DFT results

TaC/2.5 nm HfO$_2$/0.5 nm SiO$_2$ gate stack with 3 N in the O layer and 4 Ru in the contact atomic layer / VASP (PBE) / threshold voltage: 0.564 V / log₁₀ of the gate dielectric leakage: -7.50 A/cm² / effective metal work function: 4.77 eV
MoC on 2.9 nm HfO2 and 0.4 nm SiO2, cap plane with 1 Al, contact plane with 2 Ir / our DFT code (LDA) / threshold voltage: 0.403 V / log₁₀ of the gate dielectric leakage: -7.77 A/cm² / channel charge density: 4.61 10¹²/cm² / effective metal work function: 4.61 eV / interfacial separation energy: 3.63 J/m^2
HfN/HfO$_2$/SiO$_2$ interface model with HfO$_2$ and SiO$_2$ thicknesses of 1.8 and 0.5 nm, 1 Sr in its cap plane and 3 N in its oxygen plane / our DFT code (r2SCAN) / threshold voltage: 0.540 V / log₁₀ of the gate dielectric leakage: -3.93 A/cm² / effective metal work function: 4.73 eV